Crystal, Space group, Theory, Unit cell volume (16 atoms) [Å³]
Li₂CaSi, #216, DFT (r2SCAN), 318.3